Q: What does r²SCAN give for CaLa2GeN in P4/mmm?
A: The G is 46.5 GPa, the Young's modulus is 115 GPa, the Poisson's ratio (μ) is 0.24, the crystallographic density D_x is 5.53 g/cm3, the hydrostatic bulk modulus is 72.8 GPa and the Ranganathan–Ostoja-Starzewski anisotropy index is 0.19.

Q: What does r²SCAN give for Hf3Co2Zn3 in Cmcm?
A: The G is 42 GPa and the Young's modulus is 114 GPa.

Q: What does r²SCAN give for La2NiCuSi4 in Amm2?
A: The G is 69.1 GPa, the Young's modulus is 171 GPa, the Poisson's ratio (μ) is 0.23, the crystallographic density D_x is 5.80 g/cm3, the hydrostatic bulk modulus is 107 GPa and the Ranganathan–Ostoja-Starzewski anisotropy index is 0.24.

Task: estimate the r²SCAN result for ZrNiZnIn in F-43m.
Answer: G 48.1 GPa, Young's modulus 128 GPa, Poisson's ratio (μ) 0.33, crystallographic density D_x 8.34 g/cm3, hydrostatic bulk modulus 129 GPa and Ranganathan–Ostoja-Starzewski anisotropy index 0.98

Task: estimate the r²SCAN result for TmAu3Al7 in R-3c.
Answer: G 68.4 GPa, Young's modulus 171 GPa, Poisson's ratio (μ) 0.25, crystallographic density D_x 8.10 g/cm3, hydrostatic bulk modulus 115 GPa and Ranganathan–Ostoja-Starzewski anisotropy index 0.22

Task: estimate the r2SCAN+rVV10 result for KSbP2Se6 in P21.
Answer: G 9.7 GPa, Young's modulus 24.8 GPa, Poisson's ratio (μ) 0.28, crystallographic density D_x 4.21 g/cm3, hydrostatic bulk modulus 18.3 GPa and Ranganathan–Ostoja-Starzewski anisotropy index 1.4

Task: estimate the r²SCAN result for Ni2PtSe4 in P-1.
Answer: G 36.3 GPa, Young's modulus 95.5 GPa, Poisson's ratio (μ) 0.31, crystallographic density D_x 8.14 g/cm3, hydrostatic bulk modulus 80.7 GPa and Ranganathan–Ostoja-Starzewski anisotropy index 1.1

Q: What does r²SCAN give for LaRhIrAl5 in Imm2?
A: The G is 48.0 GPa, the Young's modulus is 124 GPa, the Poisson's ratio (μ) is 0.29, the crystallographic density D_x is 6.42 g/cm3, the hydrostatic bulk modulus is 96.7 GPa and the Ranganathan–Ostoja-Starzewski anisotropy index is 0.30.

Task: estimate the r²SCAN result for Ba4In3Sn in Pmm2.
Answer: G 14.2 GPa, Young's modulus 35.9 GPa, Poisson's ratio (μ) 0.26, crystallographic density D_x 5.09 g/cm3, hydrostatic bulk modulus 25.0 GPa and Ranganathan–Ostoja-Starzewski anisotropy index 0.32

Q: What does r²SCAN give for Ba3Sn4Ge2 in Pnma?
A: The G is 15 GPa and the Young's modulus is 38 GPa.

Q: What does r2SCAN+rVV10 give for SrMnBi2 in I4/mmm?
A: The G is 27.3 GPa, the Young's modulus is 66.3 GPa, the Poisson's ratio (μ) is 0.22, the crystallographic density D_x is 7.78 g/cm3, the hydrostatic bulk modulus is 37.1 GPa and the Ranganathan–Ostoja-Starzewski anisotropy index is 0.45.

Q: What does r2SCAN+rVV10 give for MnZrS4 in P2/m?
A: The G is 24.4 GPa, the Young's modulus is 60.0 GPa, the Poisson's ratio (μ) is 0.23, the crystallographic density D_x is 3.72 g/cm3, the hydrostatic bulk modulus is 29.2 GPa and the Ranganathan–Ostoja-Starzewski anisotropy index is 4.8.